| Crystal | Space group | Method | Result |
|---|---|---|---|
| Lu3AgGa2 | P4/mmm | r2SCAN+D3(BJ) | conventional cell volume 125.6 Å³; number of atoms in the cell 6; volume per atom 20.94 Å³ |
| HgHo₃ | Pmc2₁ | r2SCAN | conventional cell volume 449.0 Å³; number of formula units Z 4 |
| Fe₃Ge₂NaO₈ | Pmna | r2SCAN+U | conventional cell volume 299.6 Å³; number of formula units Z 2 |
| Ba3Se2Po | P-3m1 | HSE06 | conventional cell volume 237.1 Å³; number of atoms in the cell 6; volume per atom 39.52 Å³ |